Computed values

When an Ag-on-Ru substitution (Ag$_\text{Ru}$) (site 2 of 2) in 9R-RuBaO$_{3}$ in No. 166 (1 in 6) is calculated with PET-OMAD-S (machine-learned potential), the substitution energy is 3.03 eV.

We ran r²SCAN on the (111) cubic Ga$_{2}$Co$_{21}$B$_{6}$ surface in No. 225 (terminated by Co over 7 Co) and found that its work function is 4.94 eV.

We ran r2SCAN+SOC on conduction-band electrons in rhombohedral VCu$_{3}$Te$_{3}$S in No. 160 (remark: The undoped crystal's own electrons and holes change the coefficient by 10 μV/K or more up to 10¹⁹ per cm³ at 600 K and up to 10²⁰ at 900 K, and the second set's often at heavier doping and lower temperature too. Those values, of which some even have their sign reversed, hang on the gap, and on giving electrons and holes the same relaxation time. r2SCAN usually makes a gap too narrow. HSE06 gives these bands a gap of 0.99 eV) and found that its highest power factor normalised by the relaxation time at room temperature is 17 ×10¹⁰ W/(m K² s), its highest power factor normalised by the relaxation time at 600 K is 32 ×10¹⁰ W/(m K² s) and its highest power factor normalised by the relaxation time at 900 K is 40 ×10¹⁰ W/(m K² s).

We ran SevenNet-0 (machine-learned potential) on cubic FeMnK$_{2}$C$_{6}$N$_{6}$ in No. 225 and found that its enthalpy of formation is -0.21 eV atom⁻¹.

We ran r²SCAN on tetragonal NbTiSi in No. 129 and found that its V/N is 16.5 Å³ per atom.

We ran r²SCAN on cubic RuTcZr$_{2}$ in No. 225 and found that its average Zr Bader charge is 1.45 e, its average Tc Bader charge is -1.31 e and its average Ru Bader charge is -1.59 e.

When tetragonal IrAsO$_{4}$ in No. 109 is calculated with MACE-MPA-0 (machine-learned potential), the enthalpy of formation is -1.03 eV atom⁻¹.

When monoclinic Pt$_{2}$Ta$_{2}$HfS$_{10}$ in No. 12 is calculated with rev-vdW-DF2, the D(E) averaged from about 0.4 eV below to about 0.4 eV above E$_{F}$ is 0.289 states/eV per atom.

We ran r²SCAN on hexagonal ZnPdZr in No. 189 and found that its V/N is 17.2 Å³ per atom.

We ran r²SCAN on orthorhombic VSc$_{2}$C$_{3}$ in No. 55 and found that its single-crystal elastic constant C44 is 139 GPa, its single-crystal elastic constant C55 is 116 GPa and its single-crystal elastic constant C66 is 149 GPa.

We ran r2SCAN+rVV10 on tetragonal La$_{9}$As$_{5}$O$_{5}$ in No. 85 and found that its V/N is 24.5 Å³ per atom.

When C2/m Ni3Sn4(100) on Pbcm TlF(100) is calculated with r2SCAN+rVV10 with HSE06 band edges (remark: this method failed a lab check: a barrier's change between two metals on one substrate), the φ$_{Bp}$ is 2.94 eV.

When monoclinic Zn$_{3}$Au$_{2}$Sr$_{2}$ in No. 12 is calculated with r²SCAN, the optical reflectivity R at 450 nm is 61 %, the optical reflectivity R at 550 nm is 61 %, the optical reflectivity R at 633 nm is 63 % and the optical reflectivity R at 650 nm is 63 %.

We ran r²SCAN on the (001) orthorhombic NiTiP surface in No. 62 (6.9 Å film) (remark: doubtful: the cells may be in different spin or electronic states, so their differences needn't come from the stated change) and found that its surface energy is 2.25 J/m².

When BaAgGa3 in I4mm (+1.6% biaxial strain in the (001) plane) is calculated with r²SCAN, the lowest optical phonon frequency at Γ (imaginary shown as negative) is 62.02 cm⁻¹.

We ran r²SCAN on Bi(SeO3)Cl in P212121 and found that its index of refraction for a-polarized light is 1.921, its refractive index for light polarized along the b axis is 2.110 and its n (E ∥ c) is 2.025.